Calculated properties

Co1 Ge1 In2 O6 (No. 146), at T = 600 K by r2SCAN+U => ω at 50% κph accumulation 61 1/cm, ω at 90% κph accumulation 155 1/cm
Ge1 Ni1 O4 Zn1 (No. 91), at T = 600 K by r2SCAN+U => ω at 50% κph accumulation 68 1/cm, ω at 90% κph accumulation 130 1/cm
Hf2 N2 S1 (No. 164), at T = 300 K by r2SCAN meta-GGA => ω at 50% κph accumulation 83 1/cm, ω at 90% κph accumulation 203 1/cm
quartz-type BAsO4 (P3121), at 300 K by r2SCAN meta-GGA => ω at 50% κph accumulation 75 1/cm, ω at 90% κph accumulation 173 1/cm
MgSb2O6 (P42/mnm), at 300 K by r2SCAN meta-GGA => ω at 50% κph accumulation 86 1/cm, ω at 90% κph accumulation 194 1/cm
Ca1 Mg1 O7 Si2 Sr1 (No. 4), at T = 300 K by r2SCAN meta-GGA => ω at 50% κph accumulation 76 1/cm, ω at 90% κph accumulation 508 1/cm
Sr2LuRuO6 (P21/c), at 600 K by r2SCAN meta-GGA => ω at 50% κph accumulation 61 1/cm, ω at 90% κph accumulation 188 1/cm
Ge2 Mn1 Na2 Se6 (No. 140), at T = 300 K by r2SCAN+rVV10 => ω at 50% κph accumulation 27 1/cm, ω at 90% κph accumulation 106 1/cm